Simulation summary

- WSSe monolayer (S side down)/ruthenium dioxide (110): r²SCAN+rVV10 W_ad (unrelaxed) 0.401 J m-2, equilibrium interlayer distance d_eq 2.37 angstrom, work function Φ of the contact 5.46 eV, vacuum level change (sheet-covered minus bare surface) -0.750 eV